Calculated properties

With HSE, we obtain for Pu3Br3F5 (P-62m) a calculated Eg (one spin channel) of 5.44 eV. With HSE, we obtain for CdMn7O12 (Im-3) a calculated Eg (one spin channel) of 4.30 eV. With HSE, we obtain for RhO(PO4) (C2/c) a calculated Eg (one spin channel) of 3.64 eV. Calculations on Sr3FeGe2O9 (P-3m1) with HSE yield a calculated Eg (one spin channel) of 3.04 eV. With HSE, we obtain for Tl3AgMn2Br9 (P-3m1) a calculated Eg (one spin channel) of 4.46 eV. With HSE, we obtain for Mn3CrS6 (R-3) a calculated Eg (one spin channel) of 2.60 eV. With HSE, we obtain for KAm2Cl6 (P-31m) a calculated Eg (one spin channel) of 6.94 eV. Calculations on Ag2PO4 (Fddd) with HSE yield a calculated Eg (one spin channel) of 3.67 eV. Calculations on Na3Ca(BO3)2 (P-3m1) with HSE yield a calculated Eg (one spin channel) of 5.11 eV.